DFT results

r²SCAN run on cubic Cs2AgAlCl6 (#225) finished: lowest zone-center optical phonon frequency (negative if imaginary) = 56.42 1/cm, mean electronic dielectric constant ε_∞ = 3.147, directionally averaged long-wavelength refractive index = 1.774, birefringence n_∥ − n_⊥ relative to the optic axis = 0.000
MACE-MPA-0 (machine-learned potential) run on cubic Li2SrOsO6 (#225) finished: lowest zone-center optical phonon frequency (negative if imaginary) = -239.2 1/cm
HSE run on orthorhombic MnLi5 (#65) (remark: not the ground state; doubtful: it relaxed to a cell whose proportions differ from the given one's by over 8%) finished: lowest zone-center optical phonon frequency (negative if imaginary) = 123.1 1/cm
SevenNet-l3i5 (machine-learned potential) run on trigonal HfV2SiC4 (#156), in the unit cell of HfCr2SiC4 finished: lowest zone-center optical phonon frequency (negative if imaginary) = 56.17 1/cm
SevenNet-0 (machine-learned potential) run on rhombohedral Ba2ScBiO6 (#148), (0001) in-plane biaxial strain of +2% finished: lowest zone-center optical phonon frequency (negative if imaginary) = 48.76 1/cm
GGA-PBEsol run on rhombohedral ordered K0.5Na0.5BaBr3 (#146), (0001) in-plane biaxial strain of +1.5% finished: lowest zone-center optical phonon frequency (negative if imaginary) = 41.05 1/cm, mean electronic dielectric constant ε_∞ = 2.875, directionally averaged long-wavelength refractive index = 1.696, birefringence n_∥ − n_⊥ relative to the optic axis = -0.016
GGA-PBEsol run on rhombohedral LuAlB2O6 (#148) finished: lowest zone-center optical phonon frequency (negative if imaginary) = 136.6 1/cm, mean electronic dielectric constant ε_∞ = 3.430, average κ_L at 300 K = 11.32 W m-1 K-1, κ_L perpendicular to c at 300 K = 11.85 W m-1 K-1, lattice thermal conductivity κ_L along c at 300 K = 10.26 W m-1 K-1, mean phonon thermal conductivity κ_ph at 300 K, excluding phonon-isotope scattering = 11.39 W m-1 K-1
PET-OMat-S (machine-learned potential) run on rhombohedral ordered ReSTe0.75Se0.25 (#160) finished: lowest zone-center optical phonon frequency (negative if imaginary) = 94.57 1/cm
PET-OMAD-S (machine-learned potential) run on hexagonal V4ZnC2P (#187) finished: lowest zone-center optical phonon frequency (negative if imaginary) = 109.8 1/cm
GGA-PBEsol run on CsHgScCl6 (P312) finished: lowest zone-center optical phonon frequency (negative if imaginary) = 30.32 1/cm, mean electronic dielectric constant ε_∞ = 3.075, directionally averaged long-wavelength refractive index = 1.754, birefringence n_∥ − n_⊥ relative to the optic axis = -0.190
GGA-PBEsol run on tetragonal SrInP (#129) finished: lowest zone-center optical phonon frequency (negative if imaginary) = 53.82 1/cm
WC run on Sr2InO4 (I4/mmm) finished: lowest zone-center optical phonon frequency (negative if imaginary) = 28.09 1/cm
r²SCAN run on NaMgAu2In2 (P-3m1) finished: lowest zone-center optical phonon frequency (negative if imaginary) = 25.69 1/cm
HSE run on orthorhombic ScSi2 (#63), in the unit cell of ScGe2 finished: lowest zone-center optical phonon frequency (negative if imaginary) = 94.11 1/cm
MACE-MPA-0 (machine-learned potential) run on hexagonal HfTiNS (#186) finished: lowest zone-center optical phonon frequency (negative if imaginary) = 60.60 1/cm
r²SCAN run on chalcopyrite CuInS2 finished: lowest zone-center optical phonon frequency (negative if imaginary) = 71.98 1/cm, average κ_L at 300 K = 9.171 W m-1 K-1, κ_L perpendicular to c at 300 K = 9.038 W m-1 K-1, lattice thermal conductivity κ_L along c at 300 K = 9.436 W m-1 K-1, mean phonon thermal conductivity κ_ph at 300 K, excluding phonon-isotope scattering = 9.207 W m-1 K-1; vs observed: thermal conductivity 0.037 W/(cm K) (chalcopyrite)
PET-OMat-S (machine-learned potential) run on cubic TiCuCoAl (#216) finished: lowest zone-center optical phonon frequency (negative if imaginary) = 125.0 1/cm
SevenNet-0 (machine-learned potential) run on In3Al2P2Sb3 (R3m) finished: lowest zone-center optical phonon frequency (negative if imaginary) = 27.45 1/cm
r²SCAN run on Sn2Ge2SSe3 (R3m), +0.75% uniaxial strain along [11-20] finished: lowest zone-center optical phonon frequency (negative if imaginary) = 38.01 1/cm
GGA-PBEsol run on AuNi2Zn (I-4m2) finished: lowest zone-center optical phonon frequency (negative if imaginary) = 129.6 1/cm, basal-plane resistivity due to electron-phonon scattering at 300 K = 8.126 μΩ-cm, ρ_c (phonon-limited, 300 K) = 6.312 μΩ-cm, dimensionless electron–phonon coupling λ_el-ph = 0.120, average distance an electron travels between collisions at 300 K = 13.74 nm
r²SCAN run on trigonal SrBi2S6 (#162), +2% [1-100] uniaxial strain finished: lowest zone-center optical phonon frequency (negative if imaginary) = 30.35 1/cm
HSE run on epsilon-TaN (#189), (0001) in-plane biaxial strain of -1.6% finished: lowest zone-center optical phonon frequency (negative if imaginary) = 156.6 1/cm
r²SCAN run on tetragonal Cu2ZnCl4 (#121) finished: lowest zone-center optical phonon frequency (negative if imaginary) = 54.84 1/cm, mean electronic dielectric constant ε_∞ = 3.644, directionally averaged long-wavelength refractive index = 1.909
HISS run on MgCa3O4 (P-43m) finished: lowest zone-center optical phonon frequency (negative if imaginary) = 170.5 1/cm